Simulation summary

AgCuVO4 (I-4) | r2SCAN | entropy of lattice vibrations at 50 K 23.1 J/(mol K) | entropy of lattice vibrations at 100 K 61.6 J/(mol K) | entropy of lattice vibrations at 200 K 126.7 J/(mol K) | entropy of lattice vibrations at 298 K 177.1 J/(mol K) | entropy of lattice vibrations at 600 K 282.1 J/(mol K) | entropy of lattice vibrations at 1000 K 367.5 J/(mol K)
AgMgRhF6 (P-31c) | r2SCAN | entropy of lattice vibrations at 50 K 25.2 J/(mol K) | entropy of lattice vibrations at 100 K 70.2 J/(mol K) | entropy of lattice vibrations at 200 K 155.7 J/(mol K) | entropy of lattice vibrations at 298 K 225.0 J/(mol K) | entropy of lattice vibrations at 600 K 366.3 J/(mol K) | entropy of lattice vibrations at 1000 K 477.9 J/(mol K)
Y6CrSi2S14 (P1) | r2SCAN | entropy of lattice vibrations at 50 K 48 J/(mol K) | entropy of lattice vibrations at 100 K 182 J/(mol K) | entropy of lattice vibrations at 200 K 442 J/(mol K) | entropy of lattice vibrations at 298 K 635 J/(mol K) | entropy of lattice vibrations at 600 K 1010 J/(mol K) | entropy of lattice vibrations at 1000 K 1297 J/(mol K)
ordered GeTe0.25Se0.75 (R3m) | r²SCAN+rVV10 | entropy of lattice vibrations at 50 K 13.0 J/(mol K) | entropy of lattice vibrations at 100 K 34.8 J/(mol K) | entropy of lattice vibrations at 200 K 65.0 J/(mol K) | entropy of lattice vibrations at 298 K 84.0 J/(mol K) | entropy of lattice vibrations at 600 K 118.4 J/(mol K) | entropy of lattice vibrations at 1000 K 143.8 J/(mol K)
Mg3Sn (P63/mmc) | r2SCAN | entropy of lattice vibrations at 50 K 15.6 J/(mol K) | entropy of lattice vibrations at 100 K 49.2 J/(mol K) | entropy of lattice vibrations at 200 K 104.0 J/(mol K) | entropy of lattice vibrations at 298 K 140.8 J/(mol K) | entropy of lattice vibrations at 600 K 208.8 J/(mol K) | entropy of lattice vibrations at 1000 K 259.2 J/(mol K)
Rb2LiVS4 (Fddd) | r²SCAN+rVV10 | entropy of lattice vibrations at 50 K 48.0 J/(mol K) | entropy of lattice vibrations at 100 K 112.0 J/(mol K) | entropy of lattice vibrations at 200 K 207.2 J/(mol K) | entropy of lattice vibrations at 298 K 274.4 J/(mol K) | entropy of lattice vibrations at 600 K 404.8 J/(mol K) | entropy of lattice vibrations at 1000 K 504.0 J/(mol K)
RbLiTeO3·2H2O (P1) | r2SCAN | entropy of lattice vibrations at 50 K 38 J/(mol K) | entropy of lattice vibrations at 100 K 90 J/(mol K) | entropy of lattice vibrations at 200 K 174 J/(mol K) | entropy of lattice vibrations at 298 K 240 J/(mol K) | entropy of lattice vibrations at 600 K 385 J/(mol K) | entropy of lattice vibrations at 1000 K 510 J/(mol K)
Mg2VN3 (Cmc21) | r2SCAN | entropy of lattice vibrations at 50 K 3.0 J/(mol K) | entropy of lattice vibrations at 100 K 15.0 J/(mol K) | entropy of lattice vibrations at 200 K 51.0 J/(mol K) | entropy of lattice vibrations at 298 K 87.0 J/(mol K) | entropy of lattice vibrations at 600 K 172.2 J/(mol K) | entropy of lattice vibrations at 1000 K 243.6 J/(mol K)
CsRbSnTeS2 (C2/m) | r²SCAN+rVV10 | entropy of lattice vibrations at 50 K 66.0 J/(mol K) | entropy of lattice vibrations at 100 K 133.8 J/(mol K) | entropy of lattice vibrations at 200 K 221.4 J/(mol K) | entropy of lattice vibrations at 298 K 277.2 J/(mol K) | entropy of lattice vibrations at 600 K 379.2 J/(mol K) | entropy of lattice vibrations at 1000 K 455.4 J/(mol K)
BiBr3 (C2/m) | r²SCAN+rVV10 | entropy of lattice vibrations at 50 K 52.0 J/(mol K) | entropy of lattice vibrations at 100 K 102.8 J/(mol K) | entropy of lattice vibrations at 200 K 166.0 J/(mol K) | entropy of lattice vibrations at 298 K 204.8 J/(mol K) | entropy of lattice vibrations at 600 K 273.6 J/(mol K) | entropy of lattice vibrations at 1000 K 324.4 J/(mol K) [observed: BiBr3 (P21/c): standard entropy 195 J/(mol K) (298 K)]
CrUO4 (Pbcn) | r²SCAN+U | entropy of lattice vibrations at 50 K 6.6 J/(mol K) | entropy of lattice vibrations at 100 K 25.2 J/(mol K) | entropy of lattice vibrations at 200 K 71.4 J/(mol K) | entropy of lattice vibrations at 298 K 112.8 J/(mol K) | entropy of lattice vibrations at 600 K 203.4 J/(mol K) | entropy of lattice vibrations at 1000 K 276.6 J/(mol K)
CsSbF6 (R-3) | r2SCAN | entropy of lattice vibrations at 50 K 50.4 J/(mol K) | entropy of lattice vibrations at 100 K 107.2 J/(mol K) | entropy of lattice vibrations at 200 K 192.0 J/(mol K) | entropy of lattice vibrations at 298 K 254.4 J/(mol K) | entropy of lattice vibrations at 600 K 380.0 J/(mol K) | entropy of lattice vibrations at 1000 K 478.4 J/(mol K)